DFT results

With vdW-DF-cx, we obtain for MnTe (space group R-3m) a unit-cell volume (hexagonal axes) of 140.0 Å³ and a number of atoms in the cell of 6. With PBE, we obtain for trigonal ScGaN2 (scandium gallium nitride) (space group P3m1, No. 156) a unit cell volume of 52.91 Å³, a number of formula units Z of 1 and a volume per atom of 13.23 Å³. With PBEsol, we obtain for trigonal GaAlP2 (gallium aluminum phosphide) (space group P3m1, No. 156) a volume of the conventional unit cell of 81.18 Å³ and a number of formula units Z of 1. With rSCAN, we obtain for HfRu2In (space group P4/mmm) a unit cell volume (Z = 1) of 65.86 Å³. Calculations on Ba5Re3O15Cl (space group P63cm) with HSE06 yield a conventional cell volume of 822.2 Å³ and a number of formula units Z of 2. Calculations on monoclinic BaHfH6 (barium hafnium hydride) (space group C2/m, No. 12) with LDA yield a unit cell volume of 144.7 Å³ and a number of atoms in the cell of 16. Calculations on tetragonal PbSn4Se5 (lead tin selenide) (space group I4/mmm, No. 139) with PBEsol yield a unit cell volume (Z = 2) of 535.6 Å³. Calculations on hexagonal ZrTiGe2N5 (space group P-6m2, No. 187) with r²SCAN yield a volume of the conventional unit cell (9 atoms) of 107.3 Å³. With PBEsol, we obtain for tetragonal Y4Sc intermetallic (space group I4/m, No. 87) a cell volume of 292.9 Å³ and a number of atoms in the cell of 10. Calculations on orthorhombic ScNiAg3Bi3 intermetallic (space group Amm2, No. 38) with r²SCAN+rVV10 yield a unit cell volume of 3589 Å³ and a number of atoms in the cell of 160. With MACE-MPA-0 (machine-learned potential), we obtain for orthorhombic V3AlN (vanadium aluminum nitride) (space group Cmcm, No. 63) a unit cell volume (20 atoms) of 242.8 Å³. With r²SCAN, we obtain for trigonal GaB2N2As (space group P3m1, No. 156) a volume of the unit cell (6 atoms) of 62.55 Å³. With r²SCAN+rVV10, we obtain for triclinic C13H10FNO (space group P-1, No. 2) a volume of the unit cell of 470.6 Å³, a number of atoms in the cell of 52 and a volume per atom of 9.050 Å³. With r²SCAN+D3(BJ), we obtain for monoclinic WMoS2Te2 (space group Cm, No. 8) a volume of the conventional unit cell of 266.3 Å³ and a number of formula units Z of 2. Calculations on monoclinic ordered Na0.5Li1.5BF5 (space group C2/m, No. 12) with vdW-DF-cx yield a volume of the conventional unit cell (32 atoms) of 356.0 Å³. With PBEsol, we obtain for tetragonal Ni2Cu2Al3 intermetallic (space group I4mm, No. 107) a cell volume V (Z = 2) of 168.4 Å³. With PET-OMAD-S (machine-learned potential), we obtain for cubic Hf3MoC4 (hafnium molybdenum carbide) (space group Pm-3m, No. 221) a volume of the conventional unit cell (8 atoms) of 93.11 Å³. With RPBE, we obtain for hexagonal Mn2BiAs (manganese bismuth arsenide) (space group P-6m2, No. 187) a cell volume V of 82.76 Å³ and a number of formula units Z of 1. Calculations on BaAl2S4 (space group Ama2) with r²SCAN yield a conventional cell volume (28 atoms) of 739.0 Å³ and a volume per atom of 26.39 Å³. With r²SCAN, we obtain for cubic CsCaLuF6 (cesium calcium lutetium fluoride) (space group F-43m, No. 216) a volume of the unit cell of 688.0 Å³ and a number of atoms in the cell of 36. Calculations on tetragonal Hf2VGe2 (hafnium vanadium germanide) (space group P4/mbm, No. 127) with HSE06 yield a cell volume of 171.4 Å³ and a number of atoms in the cell of 10. With PW91, we obtain for rhombohedral CdPtF6 (cadmium platinum fluoride) (space group R-3, No. 148) a volume of the unit cell (hexagonal axes, Z = 3) of 358.9 Å³. Calculations on face-centered cubic Ru with r²SCAN yield a unit-cell volume of 54.22 Å³ and a number of atoms in the cell of 4. With PBE, we obtain for orthorhombic AuIn3PAs3 (space group Amm2, No. 38) a cell volume V (16 atoms) of 443.1 Å³.